Simulation summary

When the 99Ru Mössbauer spectrum of CrMnRu2 (space group Amm2, orthorhombic) is calculated with r²SCAN, the mean IS (vs. metallic Ru) is -0.01 mm/s.